Task: estimate the PBEsol result for In3S4SbTe2 [No. 8] (remark: doubtful).
Answer: directional harmonic mean hole mass ⟨1/mh*⟩⁻¹ 0.787 m_e

Q: What does PBEsol+D3(BJ) give for Au2CsK2P2Rb [No. 6]?
A: The directional harmonic mean hole mass ⟨1/mh*⟩⁻¹ is 1.756 m_e and the formation energy referenced to the P21/m phases of RbKAuP and CsKAuP is 3.643 meV atom⁻¹.